{"compound": "SrIn8", "space_group": "I4/mmm", "system": "neutral Sr interstitial, 27-atom cell", "method": "GGA-PBEsol", "remark": "doubtful: the cells may differ in a second way, such as a distortion that only some of them made, so their differences needn't come from the stated change", "density of states within about 0.4 eV of the Fermi energy [states/eV per atom]": 0.445}
{"compound": "UHTeBr", "space_group": "R3m", "method": "HSE", "calculated VBM–CBM gap [eV]": 0.8}
{"compound": "Y4CuSe2S", "space_group": "P2/m", "method": "r²SCAN", "Y 4d orbital occupancy per atom": 2.2, "Y 4d-band center vs. E_F (occupied states) [eV]": -2.82, "Cu 3d orbital occupancy per atom": 9.6, "Cu 3d-band center vs. E_F (occupied states) [eV]": -3.36, "Se 4p orbital occupancy per atom": 4.6, "Se 4p-band center vs. E_F (occupied states) [eV]": -4.64}
{"compound": "IrInGa", "space_group": "P-62m", "method": "r²SCAN", "interband ε_2 at 0.5 eV": 48, "interband ε_2 at 0.75 eV": 57, "interband ε_2 at 1 eV": 49, "interband ε_2 at 1.25 eV": 43, "interband ε_2 at 1.5 eV": 33, "interband ε_2 at 2 eV": 20}
{"compound": "In2GaAlN4", "space_group": "I-4", "method": "SCAN", "harmonic average of the effective mass of holes over crystal directions [m_e]": 0.409}
{"compound": "CoWTeO6", "space_group": "P21212", "method": "r²SCAN+U+rVV10", "size of the spin moment per cobalt atom with spin-orbit interaction included [μ_B]": 2.62}
{"compound": "I2Br", "space_group": "C2", "system": "-0.5% axial strain in the [100] direction", "method": "GLLB-SC", "m_e* [m_e]": 0.85}
{"compound": "BaPtS2", "space_group": "Cmcm", "method": "r²SCAN+rVV10", "calculated E_g^dir [eV]": 0.17, "calculated energy gap including spin-orbit interaction [eV]": 0.21}